Computed values

Calculations on Pd2Au6Bi [C2/m] with r²SCAN yield an atomic volume of 18.0 Å3/atom.